- La$_{2}$BiO$_{5}$ [P2$_{1}$/c, no. 14]: r2SCAN + spin-orbit coupling (remark: The undoped crystal's own electrons and holes change the coefficient by 10 μV/K or more up to 10²⁰ per cm³ at 300 K, up to 10²⁰ at 600 K and up to 10²¹ at 900 K, and the second set's often at heavier doping and lower temperature too. Those values, of which some even have their sign reversed, hang on the gap, and on giving electrons and holes the same relaxation time. r2SCAN usually makes a gap too narrow. HSE06 gives these bands a gap of 0.11 eV) Seebeck coefficient along the most conductive principal axis at room temperature without doping -24 μV K⁻¹, Seebeck coefficient along the most conductive principal axis at 600 K without doping -26 μV K⁻¹, Seebeck coefficient along the most conductive principal axis at 900 K without doping -24 μV K⁻¹, intrinsic Seebeck coefficient along the second most conductive axis at room temperature 58 μV K⁻¹, intrinsic Seebeck coefficient along the second most conductive axis at 600 K 70 μV K⁻¹, intrinsic Seebeck coefficient along the second most conductive axis at 900 K 67 μV K⁻¹
- Ge [P43212]: r2SCAN + spin-orbit coupling (remark: The undoped crystal's own electrons and holes change the coefficient by 10 μV/K or more up to 10¹⁸ per cm³ at 600 K and up to 10¹⁹ at 900 K, and the second set's often at heavier doping and lower temperature too. Those values hang on the gap, and on giving electrons and holes the same relaxation time. r2SCAN usually makes a gap too narrow. HSE06 gives these bands a gap of 0.93 eV) intrinsic S at 600 K -258 μV K⁻¹, intrinsic S at 900 K -194 μV K⁻¹
- LiBaAs [P$\bar{6}$m2, no. 187]: HSE06 + spin-orbit coupling Seebeck coefficient S$_{a}$ of the undoped material at 900 K -120 μV K⁻¹, thermoelectric power of the undoped crystal parallel to the c axis at 900 K -70 μV K⁻¹
- scandium(III) selenide (Sc$_{2}$Se$_{3}$) [Fddd, no. 70]: r2SCAN + spin-orbit coupling (remark: The undoped crystal's own electrons and holes change the coefficient by 10 μV/K or more up to 10¹⁸ per cm³ at 900 K, and the second set's often at heavier doping and lower temperature too. Those values hang on the gap, and on giving electrons and holes the same relaxation time. r2SCAN usually makes a gap too narrow. HSE06 gives these bands a gap of 1.30 eV) Seebeck coefficient S$_{a}$ of the undoped material at 600 K -91 μV K⁻¹, Seebeck coefficient S$_{a}$ of the undoped material at 900 K -91 μV K⁻¹, Seebeck coefficient S$_{b}$ of the undoped material at 600 K -62 μV K⁻¹, Seebeck coefficient S$_{b}$ of the undoped material at 900 K -49 μV K⁻¹
- covellite copper(II) sulfide: HSE06 + spin-orbit coupling Seebeck coefficient S$_{a}$ of the undoped material at room temperature 4 μV K⁻¹, Seebeck coefficient S$_{a}$ of the undoped material at 600 K 9 μV K⁻¹, Seebeck coefficient S$_{a}$ of the undoped material at 900 K 15 μV K⁻¹, thermoelectric power of the undoped crystal parallel to the c axis at room temperature 4 μV K⁻¹, thermoelectric power of the undoped crystal parallel to the c axis at 900 K 17 μV K⁻¹
- YScO$_{2}$Te [P2$_{1}$/m, no. 11]: HSE06 + spin-orbit coupling intrinsic S at 900 K 189 μV K⁻¹
- LiBeAs [P4/nmm, no. 129]: HSE06 + spin-orbit coupling Seebeck coefficient S$_{a}$ of the undoped material at 900 K -51 μV K⁻¹, thermoelectric power of the undoped crystal parallel to the c axis at 900 K 475 μV K⁻¹
- Cu$_{2}$CdSnSeS$_{3}$ [Cm, no. 8]: HSE06 + spin-orbit coupling Seebeck coefficient along the most conductive principal axis at 600 K without doping -570 μV K⁻¹, Seebeck coefficient along the most conductive principal axis at 900 K without doping -370 μV K⁻¹, intrinsic Seebeck coefficient along the second most conductive axis at 600 K -444 μV K⁻¹, intrinsic Seebeck coefficient along the second most conductive axis at 900 K -276 μV K⁻¹, intrinsic Seebeck coefficient along the least conductive principal axis at 600 K -572 μV K⁻¹, intrinsic Seebeck coefficient along the least conductive principal axis at 900 K -351 μV K⁻¹
- ScRhSi$_{2}$ [Pnma, no. 62]: HSE06 + spin-orbit coupling Seebeck coefficient S$_{a}$ of the undoped material at room temperature -9 μV K⁻¹, Seebeck coefficient S$_{a}$ of the undoped material at 600 K -11 μV K⁻¹, Seebeck coefficient S$_{a}$ of the undoped material at 900 K -8 μV K⁻¹, Seebeck coefficient S$_{b}$ of the undoped material at room temperature 4 μV K⁻¹, Seebeck coefficient S$_{b}$ of the undoped material at 600 K 9 μV K⁻¹, Seebeck coefficient S$_{b}$ of the undoped material at 900 K 12 μV K⁻¹
- BeGeSb2 [I-42d]: HSE06 + spin-orbit coupling intrinsic S at room temperature 60 μV K⁻¹, intrinsic S at 600 K 45 μV K⁻¹, intrinsic S at 900 K 37 μV K⁻¹
- YCuSeS [P3m1]: r2SCAN + spin-orbit coupling Seebeck coefficient S$_{a}$ of the undoped material at 900 K -204 μV K⁻¹, thermoelectric power of the undoped crystal parallel to the c axis at 900 K 871 μV K⁻¹
- GaSiTe$_{3}$ [P$\bar{3}$1m, no. 162]: r2SCAN + spin-orbit coupling (remark: The undoped crystal's own electrons and holes change the coefficient by 10 μV/K or more up to 10¹⁸ per cm³ at 300 K, up to 10¹⁹ at 600 K and up to 10²⁰ at 900 K, and the second set's often at heavier doping and lower temperature too. Those values, of which some even have their sign reversed, hang on the gap, and on giving electrons and holes the same relaxation time. r2SCAN usually makes a gap too narrow. HSE06 gives these bands a gap of 0.42 eV) intrinsic S at room temperature 9 μV K⁻¹, intrinsic S at 600 K -53 μV K⁻¹, intrinsic S at 900 K -84 μV K⁻¹
- BiGaS$_{3}$ [Ama2, no. 40]: r2SCAN + spin-orbit coupling Seebeck coefficient S$_{a}$ of the undoped material at 900 K -40 μV K⁻¹, Seebeck coefficient S$_{b}$ of the undoped material at 900 K -644 μV K⁻¹, thermoelectric power of the undoped crystal parallel to the c axis at 900 K -211 μV K⁻¹
- indium monofluoride (InF) [P4/nmm, no. 129]: r2SCAN + spin-orbit coupling (remark: The undoped crystal's own electrons and holes change the coefficient by 10 μV/K or more up to 10²¹ per cm³ at 300 K, up to 10²¹ at 600 K and up to 10²¹ at 900 K, and the second set's often at heavier doping and lower temperature too. Those values, of which some even have their sign reversed, hang on the overlap, and on giving electrons and holes the same relaxation time. r2SCAN can close a real gap. HSE06 gives these bands no gap) Seebeck coefficient S$_{a}$ of the undoped material at room temperature -11 μV K⁻¹, Seebeck coefficient S$_{a}$ of the undoped material at 600 K -21 μV K⁻¹, Seebeck coefficient S$_{a}$ of the undoped material at 900 K -31 μV K⁻¹, thermoelectric power of the undoped crystal parallel to the c axis at room temperature 4 μV K⁻¹, thermoelectric power of the undoped crystal parallel to the c axis at 600 K 9 μV K⁻¹, thermoelectric power of the undoped crystal parallel to the c axis at 900 K 13 μV K⁻¹
- Hf$_{2}$Pt$_{2}$InSb [I$\bar{4}$2d, no. 122]: r2SCAN + spin-orbit coupling (remark: The undoped crystal's own electrons and holes change the coefficient by 10 μV/K or more up to 10¹⁸ per cm³ at 900 K, and the second set's often at heavier doping and lower temperature too. Those values hang on the gap, and on giving electrons and holes the same relaxation time. HSE06 gives these bands a gap of 1.10 eV) intrinsic S at 600 K 3 μV K⁻¹, intrinsic S at 900 K -30 μV K⁻¹
- holmium tetraboride (HoB$_{4}$) [P4/mbm, no. 127]: r2SCAN + spin-orbit coupling (remark: The undoped crystal's own electrons and holes change the coefficient by 10 μV/K or more up to 10²¹ per cm³ at 300 K, up to 10²¹ at 600 K and up to 10²¹ at 900 K, and the second set's often at heavier doping and lower temperature too. Those values hang on the overlap, and on giving electrons and holes the same relaxation time. r2SCAN can close a real gap) intrinsic S at room temperature 2 μV K⁻¹, intrinsic S at 600 K 2 μV K⁻¹, intrinsic S at 900 K 2 μV K⁻¹